Simulation summary

Crystal & Symmetry & Functional & Result \\
\hline
Ag3IrCl2F6 & C2/m, monoclinic & r²SCAN & mean Bader charge (Ag) 0.77 e; mean Bader charge (Ir) 2.32 e; mean Bader charge (Cl) -0.50 e; mean Bader charge (F) -0.61 e \\
K2Cr2TiSe6 & C2/m, monoclinic & r2SCAN+rVV10 & effective density of valence states at 300 K 4.4e+19 per cm³; distance to the next valence band of its spin 0.00 eV; distance to the valence top of the other spin 0.07 eV \\
Al2VO4 & Pma2, orthorhombic & r2SCAN+U & bulk modulus 214 GPa \\
K4P2S6·4H2O & P2_1/c, monoclinic & r²SCAN & energy above hull 7 meV/atom; cohesive energy 3.50 eV/atom; density 1.98 g/cm³ \\